DFT results

When α-copper indium diselenide is calculated with vdW-DF2, the E_f is -0.46 eV atom⁻¹. Measurements on it find a formation enthalpy of -200 kJ/mol.
When Br6ErRbTl2 [R3] is calculated with r2SCAN+rVV10, the E_f is -1.62 eV atom⁻¹.
We ran r2SCAN+U+rVV10 on Br6MnRb2Sr [Fm-3m] and found that its E_f is -1.87 eV atom⁻¹.
We ran r2SCAN on Co3Ni4B3 [P63mc] and found that its E_f is -0.19 eV atom⁻¹.